r²SCAN+rVV10 predicts that Ag2CdSnSe2S2 (Fmm2, #42) has a 4d orbital population per Ag atom (occupied states) of 9.8, a silver 4d band centre (filled states only, valence band top at zero) of -3.31 eV, a 4d orbital population per Cd atom (occupied states) of 10, a cadmium 4d band centre (filled states only, valence band top at zero) of -8.56 eV, a 5s orbital population per Sn atom (occupied states) of 1.2 and a tin 5s band centre (filled states only, valence band top at zero) of -8.73 eV.

r2SCAN gives Sc4SiTe3 (P2/c, #13) a 5p orbital population per Te atom (occupied states) of 4.7 and a centroid of the occupied Te 5p PDOS (EF = 0) of -4.09 eV.

r2SCAN predicts that TiCu2P2 (P63/mmc, #194) has a 3d orbital population per Ti atom (occupied states) of 3.0, a centroid of the occupied Ti 3d PDOS (EF = 0) of -2.51 eV, a 3d orbital population per Cu atom (occupied states) of 9.7, a centroid of the occupied Cu 3d PDOS (EF = 0) of -3.94 eV, a 3p orbital population per P atom (occupied states) of 4.1 and a centroid of the occupied P 3p PDOS (EF = 0) of -4.55 eV.

r2SCAN predicts that Fe2Co3Zn (Cmmm, #65) has a 3d orbital population per Fe atom (occupied states) of 6.7, a centroid of the occupied Fe 3d PDOS (EF = 0) of -3.27 eV, a 3d orbital population per Co atom (occupied states) of 7.9, a centroid of the occupied Co 3d PDOS (EF = 0) of -2.56 eV, a 3d orbital population per Zn atom (occupied states) of 9.9 and a centroid of the occupied Zn 3d PDOS (EF = 0) of -7.56 eV.